HfZnP (P4/nmm, No. 129) by r2SCAN+rVV10 => volume of the conventional unit cell (6 atoms) 104.9 Å³